First-principles data

K2PbHgCl6 (R3) was studied in DFT (LDA), where its hole mass (harmonic mean over directions) equals 0.737 m_e.

Pd6Au2BP (R-3) was studied in DFT-r2SCAN, where its electrons per atom (filled shells, Pd 4d) equals 9.2, its band centre from the Fermi level (filled shells, Pd 4d) equals -2.99 eV, its electrons per atom (filled shells, Au 5d) equals 9.7, its band centre from the Fermi level (filled shells, Au 5d) equals -4.11 eV, its electrons per atom (filled shells, B 2p) equals 2.3 and its band centre from the Fermi level (filled shells, B 2p) equals -4.79 eV.

Within HSE06+D3(BJ), ordered HfS1.5Se0.5 (Pm) (remark: doubtful: it includes the strain energy of another functional's geometry) is found to have a formation energy of -1.78 eV per atom.

MnCu2Zn8 (P-1) was studied in DFT-r2SCAN, where its states at the Fermi level equals 0.29 per eV per atom.

Within DFT-r2SCAN, FrCuF3 (P4/mbm) is found to have a mean electron effective mass of 3.70 electron masses.

CdGa2TeSe3 (P1) was studied in r2SCAN+rVV10, where its energy above hull equals 10 meV/atom, its cohesive energy equals 3.22 eV/atom, its density equals 5.39 g/cm³ and its formation energy with spin-orbit coupling equals -0.648 eV/atom.

ThHg3 (P63/mmc) was studied in DFT-r2SCAN, where its unscreened plasma energy of free electrons equals 4.08 eV, its least unscreened plasma energy over polarisations equals 3.97 eV, its lowest plasmon equals 12.69 eV, its plasmonic quality −ε1/ε2 at 633 nm equals 0.76, its sunlight absorbed by an opaque piece equals 34 % and its daylight through a 10 nm film equals 34 %.

Within r2SCAN+rVV10, Sn(101) grown on NaN3(01-12) (remark: this method failed a lab check: work of separation) is found to have a work of separation of 0.282 J/m².

Within DFT-HSE06, a lithium atom occupying a cadmium lattice site (Li_Cd) in Cu2CdGeTe2S2 (C2) is found to have a transition level above valence band (0/-1) of 0.04 eV and a transition level below conduction band (0/-1) of 1.01 eV.

Within DFT-r2SCAN, ScTi5Ru6 (Immm) is found to have a calculated band gap of 0.00 eV.

K2WOCl5 (I4mm) was studied in r2SCAN+U+rVV10, where its field gradient Vzz (K) equals 0.78 ×10²¹ V/m², its field gradient's asymmetry (K) equals 0.38, its quadrupole coupling size (K) equals 1.14 MHz, its highest NQR line (K) equals 0.581 MHz, its field gradient Vzz (W) equals -15.6 ×10²¹ V/m² and its field gradient's asymmetry (W) equals 0.00.

RbTl2CaCl5 (Immm) was studied in DFT-HSE06, where its calculated least direct gap equals 4.96 eV, its calculated band gap with spin-orbit coupling equals 4.65 eV and its calculated least direct gap with spin-orbit coupling equals 4.65 eV.

Within DFT-r2SCAN, Y6GeSe3S2 (C2/m) is found to have a wavelength (dip in reflectance) of 610 nm and a reflectance (dip in reflectance) of 16 %.

Within r2SCAN+rVV10 and PBEsol+U, CrPSeS3 (C2/m) is found to have a static dielectric constant of 9.6.

The sulfur-tellurium pair (S_Si–Te_Si) in diamond cubic Si (Fd-3m) was studied in DFT-r2SCAN, where its binding energy (positive if they attract) (S_Si(+1) + Te_Si(+1) → S_Si–Te_Si(+2)) equals 1.67 eV, its binding energy (positive if they attract) (S_Si(0) + Te_Si(+1) → S_Si–Te_Si(+1)) equals 1.78 eV and its binding energy (positive if they attract) (S_Si(0) + Te_Si(0) → S_Si–Te_Si(0)) equals 1.75 eV.

NaScPb2O6 (R3) was studied in DFT-PBEsol, where its bulk modulus equals 110 GPa.

Within r2SCAN+rVV10 with HSE06 band edges, a CoF2(110)/TcP3(100) junction is found to have a valence offset (film less substrate) of -1.38 eV and a conduction offset (film less substrate) of 2.63 eV.

Within r2SCAN+rVV10, HgSnI2 (R3m) is found to have a formation energy of -0.30 eV per atom.

MgPt2 (C2/m) was studied in DFT-r2SCAN, where its shear modulus equals 74.7 GPa, its Young's modulus equals 197 GPa, its Poisson ratio equals 0.32, its density equals 14.9 g/cm³, its hydrostatic bulk modulus equals 178 GPa and its universal anisotropy index equals 0.57.

Within BEEF-vdW, CrAu4Mg3 (I4/mmm) (remark: not the ground state) is found to have a net magnetic moment of 0.53 μB per atom.

RbPtUS3 (Cmcm) was studied in DFT-r2SCAN, where its sizes of spin moments (with spin-orbit coupling, Pt) equals 0.12 μB, its sizes of spin moments (with spin-orbit coupling, U) equals 1.48 μB and its net spin moment (with spin-orbit coupling) equals 1.31 μB per formula unit.

LiTlCd2Br6 (C2/c) was studied in r2SCAN+rVV10, where its field gradient Vzz (Li) equals -0.053 ×10²¹ V/m², its field gradient's asymmetry (Li) equals 0.15, its quadrupole coupling size (Li) equals 0.052 MHz, its highest NQR line (Li) equals 0.026 MHz, its field gradient Vzz (Tl) equals -9.91 ×10²¹ V/m² and its field gradient's asymmetry (Tl) equals 0.33.

Within r2SCAN with HSE06 band edges, an aluminum atom occupying a tin lattice site (Al_Sn) in Bi12SnO20 (I23) (remark: further charges may be stable) is found to have a transition level above valence band (+1/-1) of 0.59 eV and a transition level below conduction band (+1/-1) of 2.92 eV.

Within DFT-r2SCAN, Pt9Ga2Sb (P4/mmm) is found to have a colour CIELAB (L*) of 84, a colour CIELAB (a*) of -2, a colour CIELAB (b*) of 2 and a colour CIELAB (C*) of 3.